Simulation summary

compound; symmetry; functional; ⟨ωp⟩ [eV]
In3Co2; No. 12; r2SCAN, from the Fermi surface; 2.73
SnZrMg2; No. 123; r2SCAN+rVV10, from the Fermi surface; 4.07
L12 GaNi3; -; r2SCAN, from the Fermi surface; 4.35
LiSb2S4; No. 227; r2SCAN+rVV10, from the Fermi surface; 2.34